Cd8SeTe7 (#25) by SCAN+rVV10 -> cell volume (16 atoms) 539.0 Å³
Nb7Ti2O9 (#123) by r2SCAN+U -> cell volume (18 atoms) 220.1 Å³, volume per atom 12.23 Å³
beta-thallium by CHGNet 0.3.0 (machine-learned potential) -> unit cell volume 62.77 Å³, number of atoms in the cell 2
CuHf3C (#63) by DFT-r2SCAN -> unit cell volume 327.8 Å³, number of formula units Z 4
Zn6CdMgO8 (#8) by MACE-MPA-0 (machine-learned potential) -> volume of the conventional unit cell 412.1 Å³, number of formula units Z 2
Sn5C4O (Immm) by DFT-r2SCAN -> unit cell volume (Z = 2) 277.3 Å³, volume per atom 13.86 Å³
Al2PSb (#115) by DFT-PBEsol -> unit-cell volume 98.25 Å³, number of formula units Z 1
L12-ordered Pt3Ni by DFT-PBE (remark: not the ground state) -> unit-cell volume 58.18 Å³, number of atoms in the cell 4
IrNbSi (#62) by DFT-PBEsol -> volume of the unit cell (12 atoms) 175.6 Å³
Zn2HgSe3 (#9) by PET-OMat-S (machine-learned potential) -> unit cell volume 618.7 Å³, number of formula units Z 4, volume per atom 25.78 Å³
Co2MnO6H (#62) by DFT-r2SCAN -> unit-cell volume 324.8 Å³, number of formula units Z 4, volume per atom 8.120 Å³
Al3MnLa2 (#194) by DFT-r2SCAN -> volume of the unit cell (Z = 2) 268.6 Å³